DFT results

At the r²SCAN, static, by perturbation theory level, CsMg₆Al₅Te₁₄ (P1, No. 1) shows a static SHG coefficient d for parallel polarizations in the optimal direction of 21.69 pm/V and a powder d_eff in the static limit of 14.83 pm/V.